DFT results

[PBEsol+U] BaNi2(PO4)2 (R-3): highest polar longitudinal optical phonon frequency = 1136 cm-1